## SrSbF₅ (Pbcm, orthorhombic), (010) face, outermost layer 2 F, subsurface Sb
r2SCAN meta-GGA results
filled surface states above valence top: 0.10 eV
tensile surface stress averaged over directions: 0.2 N/m

## Co₂CaSi₂ (I4/mmm, tetragonal)
r2SCAN with the coupling to phonons results
Sommerfeld coefficient γ in r2SCAN, with any correction for spin-orbit coupling: 4.32 mJ/(mol K²)

## ZrPu₂Li₃S₆ (C2/m, monoclinic)
r2SCAN meta-GGA results
states at Fermi level with spin-orbit coupling: 0.36 per eV per atom

## CaNiTi(PO4)3 (R3c)
HSE06 hybrid DFT results
calculated band gap: 0.00 eV

## CuAlCr4Se8 (F-43m)
r2SCAN meta-GGA results
energy above hull: 0.0 meV/atom
cohesive energy: 3.82 eV/atom
density: 5.36 g/cm³

## AgIr₃La₂Sb₄ (P4̄m2, tetragonal)
r2SCAN meta-GGA results
field gradient Vzz (La): -2.53 ×10²¹ V/m²
field gradient's asymmetry (La): 0.07
quadrupole coupling size (La): 12.6 MHz
highest NQR line (La): 2.70 MHz
field gradient Vzz (Ag): -1.62 ×10²¹ V/m²
field gradient's asymmetry (Ag): 0.00

## BiLa₃Te₂ (Cmmm, orthorhombic)
r2SCAN+rVV10 results
colour CIELAB (L*): 58
colour CIELAB (a*): 1
colour CIELAB (b*): -2
colour CIELAB (C*): 2

## Ge3Te2Se (Pmmn), holes
r2SCAN + spin-orbit coupling results
remark: The undoped crystal's own electrons and holes change the coefficient by 10 μV/K or more up to 10¹⁹ per cm³ at 600 K and up to 10²⁰ at 900 K, and the second set's often at heavier doping and lower temperature too. Those values hang on the gap, and on giving electrons and holes the same relaxation time. r2SCAN usually makes a gap too narrow. HSE06 gives these bands a gap of 0.44 eV
highest power factor over relaxation time (with a coefficient of at least 100 microvolt per K, 300 K): 9.8 ×10¹⁰ W/(m K² s)
highest power factor over relaxation time (with a coefficient of at least 100 microvolt per K, 600 K): 65 ×10¹⁰ W/(m K² s)

## SnW₃Se₈ (P6̄m2, hexagonal)
r2SCAN+D3(BJ) results
density of states within about 0.4 eV of the Fermi level: 0.170 states/eV per atom

## USbS4 (C2/m)
r2SCAN+rVV10 results
hole density of states mass: 1.9 m_e
effective density of valence states at 300 K: 6.6e+19 per cm³
distance to the next valence band of its spin: 0.02 eV

## MoIr on AlN(10-10)
r2SCAN meta-GGA results
interface energy: 2.98 J/m²

## ordered HgSn₀.₅Si₀.₅As₂ (I4̄2m, tetragonal)
HSE12s results
volume: 26.1 Å³/atom